Calculated properties

DFT-r2SCAN run on GaIn4P3As2 in No. 44 finished: unit cell volume = 511.2 Å³, number of formula units Z = 2, volume per atom = 25.56 Å³
BEEF-vdW run on NaSrGeNbO6 in No. 216 finished: volume of the unit cell = 476.5 Å³, number of atoms in the cell = 40